Computed values

crystal; symmetry; functional; result
Mn5Co6Sb; Immm; r2SCAN; "field gradient Vzz (Sb) -1.59 ×10²¹ V/m²; field gradient's asymmetry (Sb) 0.23; quadrupole coupling size (Sb) 20.9 MHz; highest NQR line (Sb) 6.20 MHz"
monoclinic InPtBa4; #11; r2SCAN; "field gradient Vzz (In) -6.18 ×10²¹ V/m²; field gradient's asymmetry (In) 0.26; quadrupole coupling size (In) 115 MHz; highest NQR line (In) 19.1 MHz"
orthorhombic Mg7Si8O22F2; #58; r2SCAN; "field gradient Vzz (F) -2.73 ×10²¹ V/m²; field gradient's asymmetry (F) 0.23"
monoclinic AlNi2Ca2; #15; r2SCAN; "field gradient Vzz (Ca) 3.01 ×10²¹ V/m²; field gradient's asymmetry (Ca) 0.84; quadrupole coupling size (Ca) 2.97 MHz; highest NQR line (Ca) 0.588 MHz; field gradient Vzz (Ni) -3.18 ×10²¹ V/m²; field gradient's asymmetry (Ni) 0.27"